DFT results

DFT-PBEsol predicts that tetragonal ZrTiGe2Te2 (P4mm) has a unit cell volume of 119.5 Å³ and a number of formula units Z of 1.
PET-OMat-S (machine-learned potential) predicts that beta-ZrSi (Cmcm) has a unit cell volume of 141.6 Å³, a number of formula units Z of 4 and a volume per atom of 17.70 Å³.
DFT-PBEsol gives Ni6Au2SnPb11 (Pm) a unit cell volume of 437.0 Å³, a number of atoms in the cell of 20 and a volume per atom of 21.85 Å³.
DFT-PBEsol predicts that monoclinic La2Hf2O7 (C2/m) has a unit cell volume of 389.1 Å³ and a number of atoms in the cell of 22.
rev-vdW-DF2 predicts that rhombohedral Ge3C (R3m) has a unit cell volume (hexagonal axes, 12 atoms) of 217.3 Å³ and a volume per atom of 18.11 Å³.
HSE03 gives monoclinic La4Ir4NiPd (C2/m) a unit cell volume of 426.6 Å³ and a number of atoms in the cell of 20.
DFT-PBEsol predicts that trigonal MgSr2Sb2 (P-3m1) has a unit cell volume (Z = 1) of 167.7 Å³.
DFT-r2SCAN predicts that rhombohedral CdGa35Al3N39 (R3) has a unit cell volume (hexagonal axes, 234 atoms) of 2668 Å³.
DFT-PBE predicts that cubic Ni3Al (Fm-3m) has a unit cell volume of 182.5 Å³ and a number of atoms in the cell of 16.
DFT (LDA) predicts that tetragonal Ta2WMo (P4mm) has a unit cell volume of 64.23 Å³ and a number of formula units Z of 1.
HISS gives rhombohedral ordered Ga0.6Al0.4As0.2Sb0.8 (R3m) a unit cell volume (hexagonal axes, 30 atoms) of 823.1 Å³.
PET-OMat-S (machine-learned potential) predicts that orthorhombic La3RuIn (Fmmm) has a unit cell volume (Z = 8) of 1159 Å³.
DFT-HSE06 predicts that KNiO6I (P312) has a unit cell volume (Z = 1) of 129.0 Å³ and a volume per atom of 14.33 Å³.
TPSS predicts that tetragonal In3P2Sb (I-4m2) has a unit cell volume of 352.0 Å³ and a number of atoms in the cell of 12.
PET-OMat-S (machine-learned potential) predicts that TiNi7 (P-6m2) has a unit cell volume of 89.72 Å³ and a number of formula units Z of 1.
DFT-r2SCAN predicts that MgTa2Zr (P4mm) has a unit cell volume (4 atoms) of 79.57 Å³.